DFT results

Compound & Space group & Case & Functional & Softest optical mode frequency at q = 0 (negative if unstable) [1/cm] \\
\hline
NbNi$_5$ & F-43m & pressure: 6 GPa & DFT-PBEsol & 99.73 \\